Calculated properties

When the ScGa2/Ga2AsP (110) interface is calculated with r²SCAN, the energy per unit interface area is 0.47 J m-2.